Formula	Symmetry	Functional	Net moment [μB/formula unit]
Pb$_6$Te$_5$I$_2$	C2/m	r2SCAN+rVV10	0.00